DFT results

W₂Mo₂Se₅Te₃ [P3m1]
functional: PBE+D3(BJ)
cell volume: 256.6 Å³
number of formula units Z: 1

YbPt [Pm3̄m]
functional: MS0
cell volume (Z = 1): 37.60 Å³

Ti₂CN [P4/mmm]
functional: PET-OMAD-S (machine-learned potential)
cell volume: 38.20 Å³
number of formula units Z: 1

VReSi₄ [C2/m]
functional: GGA-PBEsol
cell volume: 151.2 Å³
number of atoms in the cell: 12

TaVC2 [R-3m]
functional: GGA-PBE
cell volume (hexagonal axes, 12 atoms): 122.2 Å³

Al₄AsPS₃ [P6̄m2]
functional: MACE-MPA-0 (machine-learned potential)
cell volume (Z = 1): 176.6 Å³

wurtzite CoO [P63mc]
functional: r2SCAN+U
cell volume (Z = 2): 47.76 Å³
volume per atom: 11.94 Å³

Ag₂PbSe₃ [Cmc2₁]
functional: r2SCAN+rVV10
cell volume: 681.4 Å³
number of atoms in the cell: 24